DFT results

r2SCAN shifted to the HSE06 gap predicts that Pb2(PO4)I (P21/c, no. 14) has an onset of direct absorption at 1 per μm of 4.01 eV, a theoretical onset above band gap of 0.24 eV, an onset of direct absorption at 10 per μm of 4.35 eV, a direct absorption at 589 nm of 0.00 per μm and an efficiency of an ideal solar cell 0.5 μm thick by direct absorption of 0.0 %.
r2SCAN+rVV10 shifted to the HSE06 gap gives C25H32N2O7 (P1, no. 1) an onset of direct absorption at 1 per μm of 5.14 eV, a theoretical onset above band gap of 0.00 eV, an onset of direct absorption at 10 per μm of 5.31 eV, a direct absorption at 589 nm of 0.00 per μm and an efficiency of an ideal solar cell 0.5 μm thick by direct absorption of 0.0 %.
r2SCAN+rVV10 shifted to the HSE06 gap predicts that C22H18O6 (C2, no. 5) has an onset of direct absorption at 1 per μm of 3.45 eV, a theoretical onset above band gap of 0.24 eV, an onset of direct absorption at 10 per μm of 3.62 eV, a direct absorption at 589 nm of 0.00 per μm and an efficiency of an ideal solar cell 0.5 μm thick by direct absorption of 1.6 %.
r2SCAN+rVV10 shifted to the HSE06 gap predicts that La2SeS2 (P-3m1, no. 164) has an onset of direct absorption at 1 per μm of 3.20 eV, a theoretical onset above band gap of 0.23 eV, an onset of direct absorption at 10 per μm of 3.56 eV, a direct absorption at 589 nm of 0.00 per μm and an efficiency of an ideal solar cell 0.5 μm thick by direct absorption of 2.7 %.
r2SCAN shifted to the HSE06 gap gives LiPuO4 (P21/c, no. 14) an onset of direct absorption at 1 per μm of 3.38 eV, a theoretical onset above band gap of 0.18 eV, an onset of direct absorption at 10 per μm of 3.53 eV, a direct absorption at 589 nm of 0.00 per μm and an efficiency of an ideal solar cell 0.5 μm thick by direct absorption of 1.8 %.
r2SCAN+rVV10 shifted to the HSE06 gap predicts that Na2LiSrBr5 (Cmc21, no. 36) has an onset of direct absorption at 1 per μm of 5.18 eV, a theoretical onset above band gap of 0.11 eV, an onset of direct absorption at 10 per μm of 6.23 eV, a direct absorption at 589 nm of 0.00 per μm and an efficiency of an ideal solar cell 0.5 μm thick by direct absorption of 0.0 %.
r2SCAN shifted to the HSE06 gap gives NaHF2 (I4/mcm, no. 140) an onset of direct absorption at 1 per μm of 9.51 eV, a theoretical onset above band gap of 0.05 eV, an onset of direct absorption at 10 per μm of 10.23 eV, a direct absorption at 589 nm of 0.00 per μm and an efficiency of an ideal solar cell 0.5 μm thick by direct absorption of 0.0 %.
r2SCAN shifted to the HSE06 gap gives TbYSi2O7 (C2, no. 5) (remark: 4f levels left out) an onset of direct absorption at 1 per μm of 7.23 eV, a theoretical onset above band gap of 0.69 eV, an onset of direct absorption at 10 per μm of 7.63 eV, a direct absorption at 589 nm of 0.00 per μm and an efficiency of an ideal solar cell 0.5 μm thick by direct absorption of 0.0 %.
r2SCAN+rVV10 shifted to the HSE06 gap gives LiTaCl6 (P-31m, no. 162) an onset of direct absorption at 1 per μm of 3.99 eV, a theoretical onset above band gap of 0.23 eV, an onset of direct absorption at 10 per μm of 4.25 eV, a direct absorption at 589 nm of 0.00 per μm and an efficiency of an ideal solar cell 0.5 μm thick by direct absorption of 0.0 %.
r2SCAN+rVV10 shifted to the HSE06 gap predicts that LiBaYCl6 (P-31c, no. 163) has an onset of direct absorption at 1 per μm of 6.75 eV, a theoretical onset above band gap of 0.09 eV, an onset of direct absorption at 10 per μm of 6.90 eV, a direct absorption at 589 nm of 0.00 per μm and an efficiency of an ideal solar cell 0.5 μm thick by direct absorption of 0.0 %.
r2SCAN+rVV10 shifted to the HSE06 gap gives C12H18Cd3N12O2S4 (P-1, no. 2) an onset of direct absorption at 1 per μm of 4.72 eV, a theoretical onset above band gap of 0.07 eV, an onset of direct absorption at 10 per μm of 5.14 eV, a direct absorption at 589 nm of 0.00 per μm and an efficiency of an ideal solar cell 0.5 μm thick by direct absorption of 0.0 %.
r2SCAN shifted to the HSE06 gap gives Na2ZnTiO4 (I-4, no. 82) an onset of direct absorption at 1 per μm of 5.81 eV, a theoretical onset above band gap of 0.65 eV, an onset of direct absorption at 10 per μm of 6.25 eV, a direct absorption at 589 nm of 0.00 per μm and an efficiency of an ideal solar cell 0.5 μm thick by direct absorption of 0.0 %.
r2SCAN+rVV10 shifted to the HSE06 gap predicts that C10H9ClN4S (P-1, no. 2) has an onset of direct absorption at 1 per μm of 3.09 eV, a theoretical onset above band gap of 0.07 eV, an onset of direct absorption at 10 per μm of 3.27 eV, a direct absorption at 589 nm of 0.00 per μm and an efficiency of an ideal solar cell 0.5 μm thick by direct absorption of 3.5 %.
r2SCAN+rVV10 shifted to the HSE06 gap gives Sr2ScO3Br (P4/nmm, no. 129) an onset of direct absorption at 1 per μm of 5.94 eV, a theoretical onset above band gap of 0.41 eV, an onset of direct absorption at 10 per μm of 6.43 eV, a direct absorption at 589 nm of 0.00 per μm and an efficiency of an ideal solar cell 0.5 μm thick by direct absorption of 0.0 %.
r2SCAN shifted to the HSE06 gap gives RbLiBaF4 (Cmcm, no. 63) an onset of direct absorption at 1 per μm of 9.00 eV, a theoretical onset above band gap of 0.17 eV, an onset of direct absorption at 10 per μm of 9.70 eV, a direct absorption at 589 nm of 0.00 per μm and an efficiency of an ideal solar cell 0.5 μm thick by direct absorption of 0.0 %.
r2SCAN shifted to the HSE06 gap predicts that TbTmS4 (Cm, no. 8) (remark: 4f levels left out) has an onset of direct absorption at 1 per μm of 3.19 eV, a theoretical onset above band gap of 0.37 eV, an onset of direct absorption at 10 per μm of 3.57 eV, a direct absorption at 589 nm of 0.00 per μm and an efficiency of an ideal solar cell 0.5 μm thick by direct absorption of 2.7 %.
r2SCAN shifted to the HSE06 gap predicts that ordered Cs1.5K0.5HgF4 (P-3m1, no. 164) has an onset of direct absorption at 1 per μm of 4.86 eV, a theoretical onset above band gap of 0.08 eV, an onset of direct absorption at 10 per μm of 5.57 eV, a direct absorption at 589 nm of 0.00 per μm and an efficiency of an ideal solar cell 0.5 μm thick by direct absorption of 0.0 %.
r2SCAN shifted to the HSE06 gap predicts that NaCuCl2 (Pnma, no. 62) has an onset of direct absorption at 1 per μm of 4.93 eV, a theoretical onset above band gap of 0.66 eV, an onset of direct absorption at 10 per μm of 5.64 eV, a direct absorption at 589 nm of 0.00 per μm and an efficiency of an ideal solar cell 0.5 μm thick by direct absorption of 0.0 %.
r2SCAN+U shifted to the HSE06 gap gives CsSrMoF6 (Imma, no. 74) an onset of direct absorption at 1 per μm of 6.55 eV, a theoretical onset above band gap of 2.87 eV, an onset of direct absorption at 10 per μm of 7.73 eV, a direct absorption at 589 nm of 0.00 per μm and an efficiency of an ideal solar cell 0.5 μm thick by direct absorption of 0.0 %.
r2SCAN+rVV10 shifted to the HSE06 gap gives Rb2B2P2S9 (Pmn21) an onset of direct absorption at 1 per μm of 3.79 eV, a theoretical onset above band gap of 0.28 eV, an onset of direct absorption at 10 per μm of 4.71 eV, a direct absorption at 589 nm of 0.00 per μm and an efficiency of an ideal solar cell 0.5 μm thick by direct absorption of 0.5 %.
r2SCAN shifted to the HSE06 gap predicts that ZnTiAs2O6 (Cm, no. 8) has an onset of direct absorption at 1 per μm of 4.36 eV, a theoretical onset above band gap of 0.21 eV, an onset of direct absorption at 10 per μm of 4.49 eV, a direct absorption at 589 nm of 0.00 per μm and an efficiency of an ideal solar cell 0.5 μm thick by direct absorption of 0.0 %.
r2SCAN+rVV10 shifted to the HSE06 gap gives C16H10Br12 (P-1) an onset of direct absorption at 1 per μm of 3.34 eV, a theoretical onset above band gap of 0.00 eV, an onset of direct absorption at 10 per μm of 3.38 eV, a direct absorption at 589 nm of 0.00 per μm and an efficiency of an ideal solar cell 0.5 μm thick by direct absorption of 2.0 %.
r2SCAN+U shifted to the HSE06 gap predicts that LiFeInF6 (P42nm, no. 102) has an onset of direct absorption at 1 per μm of 5.62 eV, a theoretical onset above band gap of 2.81 eV, an onset of direct absorption at 10 per μm of 7.34 eV, a direct absorption at 589 nm of 0.00 per μm and an efficiency of an ideal solar cell 0.5 μm thick by direct absorption of 0.6 %.
r2SCAN+rVV10 shifted to the HSE06 gap predicts that Rb2KPaS4 (P2/m, no. 10) has an onset of direct absorption at 1 per μm of 3.11 eV, a theoretical onset above band gap of 0.36 eV, an onset of direct absorption at 10 per μm of 3.47 eV, a direct absorption at 589 nm of 0.00 per μm and an efficiency of an ideal solar cell 0.5 μm thick by direct absorption of 3.0 %.
r2SCAN+rVV10 shifted to the HSE06 gap gives ZnH2Cl2 (P42/mmc, no. 131) an onset of direct absorption at 1 per μm of 6.21 eV, a theoretical onset above band gap of 0.00 eV, an onset of direct absorption at 10 per μm of 6.49 eV, a direct absorption at 589 nm of 0.00 per μm and an efficiency of an ideal solar cell 0.5 μm thick by direct absorption of 0.0 %.
r2SCAN+rVV10 shifted to the HSE06 gap gives NaLiGe2Br6 (C2/c) an onset of direct absorption at 1 per μm of 3.99 eV, a theoretical onset above band gap of 0.06 eV, an onset of direct absorption at 10 per μm of 4.29 eV, a direct absorption at 589 nm of 0.00 per μm and an efficiency of an ideal solar cell 0.5 μm thick by direct absorption of 0.0 %.
r2SCAN shifted to the HSE06 gap predicts that AcAlH6 (R-3m, no. 166) has an onset of direct absorption at 1 per μm of 4.48 eV, a theoretical onset above band gap of 0.96 eV, an onset of direct absorption at 10 per μm of 4.86 eV, a direct absorption at 589 nm of 0.00 per μm and an efficiency of an ideal solar cell 0.5 μm thick by direct absorption of 0.0 %.
r2SCAN+U shifted to the HSE06 gap gives Mn3ClF5 (Cmmm, no. 65) an onset of direct absorption at 1 per μm of 5.70 eV, a theoretical onset above band gap of 1.29 eV, an onset of direct absorption at 10 per μm of 6.32 eV, a direct absorption at 589 nm of 0.00 per μm and an efficiency of an ideal solar cell 0.5 μm thick by direct absorption of 0.0 %.
r2SCAN+rVV10 shifted to the HSE06 gap predicts that CuAu2F8 (P-1, no. 2) has an onset of direct absorption at 1 per μm of 3.66 eV, a theoretical onset above band gap of 0.08 eV, an onset of direct absorption at 10 per μm of 4.57 eV, a direct absorption at 589 nm of 0.00 per μm and an efficiency of an ideal solar cell 0.5 μm thick by direct absorption of 0.7 %.
r2SCAN shifted to the HSE06 gap gives CaTcO4Br (C2/m, no. 12) an onset of direct absorption at 1 per μm of 2.83 eV, a theoretical onset above band gap of 0.13 eV, an onset of direct absorption at 10 per μm of 3.07 eV, a direct absorption at 589 nm of 0.00 per μm and an efficiency of an ideal solar cell 0.5 μm thick by direct absorption of 6.2 %.
r2SCAN+rVV10 shifted to the HSE06 gap predicts that C4H7BF2N2O2 (P21/c, no. 14) has an onset of direct absorption at 1 per μm of 4.31 eV, a theoretical onset above band gap of 0.02 eV, an onset of direct absorption at 10 per μm of 4.42 eV, a direct absorption at 589 nm of 0.00 per μm and an efficiency of an ideal solar cell 0.5 μm thick by direct absorption of 0.0 %.
r2SCAN+rVV10 shifted to the HSE06 gap gives Pb(BF4)Br (C2/m, no. 12) an onset of direct absorption at 1 per μm of 5.21 eV, a theoretical onset above band gap of 0.50 eV, an onset of direct absorption at 10 per μm of 5.50 eV, a direct absorption at 589 nm of 0.00 per μm and an efficiency of an ideal solar cell 0.5 μm thick by direct absorption of 0.0 %.